Simulation summary

When a (101) thin film of PtSi (about 8 Å thick, with Pd for the outermost Pt) is calculated with r²SCAN, the mean density of states in a window of roughly ±0.2 eV centred on E$_F$ is 0.428 states/eV per atom. When Ni$_3$V in Fmmm is calculated with PET-OMat-S (machine-learned potential), the ω$_{max}$(Γ) of the simulation cell is 288.4 cm⁻¹.